Calculated properties

## CdZn3Se4 (space group Amm2)
r2SCAN+rVV10 results
bulk modulus: 63 GPa

## monoclinic GeP$_4$ (space group P2$_1$/c)
r2SCAN meta-GGA results
interband ε$_2$ at 3 eV: 18
interband ε$_2$ at 5 eV: 13

## tetragonal Ni$_2$Pd (space group I4/mmm)
r2SCAN + SOC results
nickel orbital moment m$_{orb}$ for S ∥ c: 0.055 μB
Ni orbital moment for magnetization along the a axis: 0.060 μB
Pd orbital moment for magnetization along the a axis: 0.021 μB

## monoclinic NiP2 (space group C2/c), at 600 K
r2SCAN meta-GGA results
heat-carrier mean free path (median): 47 nm
median v$_g$ of heat-carrying phonons: 4.0 km s⁻¹
median relaxation time τ of the heat carriers: 11 ps

## BaZn2O3 (space group Immm)
r2SCAN meta-GGA results
linear pressure coefficient of E$_g$: 25.1 meV/GPa
calculated volume deformation potential of the band gap a$_V$: -3.22 eV
calculated a$_V$ (lowest direct gap): -3.93 eV
modulus of hydrostatic compression: 128 GPa

## orthorhombic Ag$_5$Al$_4$Ba$_2$Ga (space group Amm2)
r2SCAN meta-GGA results
remark: metallic, and in good metals electrons carry most of the heat
bulk-to-shear modulus ratio: 1.80
longitudinal speed of sound: 4.13 km s⁻¹
transverse elastic wave velocity v$_t$: 2.33 km s⁻¹
average sound velocity: 2.59 km s⁻¹
θ$_{Debye}$: 275 K
minimum lattice thermal conductivity: 0.62 W m-1 K-1

## monoclinic Y$_2$Si$_2$O$_7$ (YDS) (space group P2$_1$/m), $\mathrm{O_{i}}$
r2SCAN with HSE06 band edges results
(+2/+1) CTL below the CBM: 6.94 eV
(+1/0) CTL above the VBM: 1.10 eV
(+1/0) CTL below the CBM: 5.97 eV
(0/-2) CTL above the VBM: 2.31 eV
(0/-2) CTL below the CBM: 4.76 eV

## cubic Mo$_3$NZn$_2$ (space group P4$_1$32)
r2SCAN meta-GGA results
reflectance at 450 nm: 51 %
reflectance at 550 nm: 53 %
reflectance at 633 nm: 54 %
reflectance at 650 nm: 54 %

## AlGaAs$_2$(001)–pentatitanium trisilicide interface
r2SCAN with HSE06 band edges results
remark: this method failed a lab check: a barrier's change between two contacts on one III–V crystal; this method failed a lab check: a barrier's change between two nitrides or other such compounds on Si or Ge
electron barrier height: 0.718 eV
hole barrier height: 1.02 eV

## rhombohedral ordered In$_{0.25}$Al$_{0.75}$As$_{0.25}$Sb$_{0.75}$ (space group R3m)
LAK results
hole conductivity effective mass (directional harmonic mean): 0.193 m₀

## Ca2GeSiN4 (space group I-4), Li on Ca's site, site 2a at 0 0 0
DD-RSH-CAM results
remark: further charges may be stable
(+1/0) CTL above the VBM: 0.68 eV
(+1/0) CTL below the CBM: 4.88 eV
(0/-1) CTL above the VBM: 0.84 eV
(0/-1) CTL below the CBM: 4.71 eV

## tetragonal N$_4$NbTa$_2$Zr (space group P4mm), (110) surface plane, film 11.0 angstroms in thickness
PET-MAD-S 1.6 (machine-learned potential) results
specific surface energy: 1.08 J m-2

## hexagonal Al$_2$FeY$_6$ (space group P$\bar{6}$2m)
r2SCAN meta-GGA results
ρλ product along the least favorable axis: 51.7 ×10⁻¹⁶ Ω m²
degree of spin polarization of the current: 12 %

## MnNi6Ga (space group P4/mmm), -2.4% uniaxial strain along [001], other dimensions held
DFT (PBEsol) results
magnetization M: 0.61 Bohr magnetons per atom

## Sr-Li-Mg-In compound Sr6LiMgIn4 (space group C2/m)
HISS results
calculated VBM–CBM gap: 0.00 eV

## monoclinic N$_2$PS$_3$Y$_6$ (space group C2/m)
r2SCAN meta-GGA results
Y 4d projected DOS at the Fermi level (states/eV per Y atom): 0.47
P 3p projected DOS at the Fermi level (states/eV per P atom): 0.078
N 2p projected DOS at the Fermi level (states/eV per N atom): 0.052
S 3p projected DOS at the Fermi level (states/eV per S atom): 0.065

## monoclinic HgMg$_2$Se$_3$ (space group Cc)
the study of doping limits (r2SCAN+rVV10, against HSE06's band edges) results
n-type doping limit (E$_{CBM}$ − E$_F$): -0.06 eV
E$_{pin}$(p-type) − E$_{VBM}$: 0.32 eV
larger of the doping-limit offsets E$_C$ − E$_{lim}$(n) and E$_{lim}$(p) − E$_V$: 0.32 eV

## monoclinic F$_7$Fe$_4$O (space group Cm)
r2SCAN+U results
volume: 11.9 Å^3/atom

## orthorhombic CaGeLi (space group Pnma)
r2SCAN meta-GGA results
stiffness coefficient c$_{44}$: 39.9 GPa
stiffness coefficient c$_{55}$: 20.5 GPa
stiffness coefficient c$_{66}$: 23.1 GPa

## orthorhombic Br$_5$CeTl$_2$ (space group Pnma)
r2SCAN+U results
on-site magnetic moment m_Ce: 1.00 μB

## tetragonal Al$_4$AuGa$_2$La (space group P4/mmm)
DFT (PBEsol) results
lattice constant a: 4.350 Å
c-axis length: 8.071 Å
crystallographic density D$_x$: 6.340 g cm⁻³
mean distance to the closest neighbouring atom: 2.637 Å

## orthorhombic Al$_2$Pd$_5$ (space group Pnma)
r2SCAN meta-GGA results
number of electrons in occupied 4d states per Pd atom: 9.4
centroid of the occupied Pd 4d PDOS (E$_F$ = 0): -3.12 eV
number of electrons in occupied 3p states per Al atom: 1.9
centroid of the occupied Al 3p PDOS (E$_F$ = 0): -4.02 eV

## β-WB (space group Cmcm)
r2SCAN meta-GGA results
thermal pressure coefficient along the a axis at 300 K: 6.5 MPa/K
compressive thermal stress along b per unit temperature rise in a fixed cell at 300 K: 5.7 MPa/K
thermal pressure slope ∂P$_{th}$/∂T along c at 300 K: 5.5 MPa/K

## monoclinic CLa$_6$P$_2$S$_3$ (space group C2/m)
r2SCAN+rVV10 results
interband ε$_2$ at 0.5 eV: 4.7
interband ε$_2$ at 0.75 eV: 2.5
interband ε$_2$ at 1 eV: 1.2
interband ε$_2$ at 1.25 eV: 1.7
interband ε$_2$ at 1.5 eV: 2.6
interband ε$_2$ at 2 eV: 2.2